Computed values

[r²SCAN] NaCeFe4As4 (space group Cmmm): cell volume V = 375.6 Å³, number of formula units Z = 2